{"formula": "Na₆O(SeO₄)₂", "sg": "Fm3̄m, No. 225", "xc": "r²SCAN", "total magnetic moment per atom [μB per atom]": 0.00}
{"formula": "CaCu₂In₂", "sg": "C2/m, No. 12", "xc": "r²SCAN", "400–700 nm absorption cross section per volume of a sphere in water in the small-particle limit [μm²/μm³]": 23, "700–1350 nm absorption cross section per volume of a sphere in water in the small-particle limit [μm²/μm³]": 4.6}
{"formula": "Ge₆Se₅Te", "sg": "C2/m, No. 12", "case": "under uniaxial strain of +0.5% in the [010] direction", "xc": "PBEsol", "strain energy per atom [meV atom⁻¹]": 0.124, "uniaxial tensile stress (negative in compression) [GPa]": 0.436}
{"formula": "MgCl₂ (0001) with a Zr₅Te₄ (110) overlayer", "xc": "r2SCAN+rVV10", "remark": "this method failed a lab check: work of separation", "work of separation (WoS) [J m⁻²]": 0.22}
{"formula": "Cs₃Dy₃ZrS₈", "sg": "R3̄m, No. 166", "xc": "r2SCAN+rVV10", "energy separation between the two highest valence bands [eV]": 0.00}
{"formula": "Cs2GaBSe4", "sg": "C2", "xc": "r²SCAN", "r2SCAN band gap before spin-orbit correction [eV]": 2.73}
{"formula": "metascolecite (CaAl₂Si₃O₁₀·2H₂O)", "xc": "r²SCAN", "mh* along a [m_0]": 1.9}
{"formula": "Ca4Ga3", "sg": "R-3m", "xc": "r²SCAN", "400–700 nm absorption cross section per volume of a sphere in water in the small-particle limit [μm²/μm³]": 28, "700–1350 nm absorption cross section per volume of a sphere in water in the small-particle limit [μm²/μm³]": 5.1}
{"formula": "YScB₁₂", "sg": "P4/mmm, No. 123", "xc": "r²SCAN", "bandwidth of hyperbolic dispersion [eV]": 0.00, "avg. Im ε_inter for λ from 800 to 2500 nm": 5.9}
{"formula": "Bi2CuO4", "sg": "P4/ncc", "xc": "r²SCAN", "distance between the nearest copper and oxygen atoms [Å]": 1.93, "distance between the nearest bismuth and oxygen atoms [Å]": 2.15}
{"formula": "WMo₂Te₆", "sg": "P3m1, No. 156", "xc": "r2SCAN and r2SCAN+rVV10", "remark": "signs depend on the cell's orientation", "linear electro-optic coefficient r33 [pm/V]": 0.36, "linear electro-optic coefficient r22 [pm/V]": 0.11, "linear electro-optic coefficient r51 [pm/V]": -0.03, "linear electro-optic coefficient r13 [pm/V]": -0.02}
{"formula": "Ca3NpPu2N6", "sg": "C2/m", "xc": "HSE06", "calculated band gap Eg [eV]": 0.97}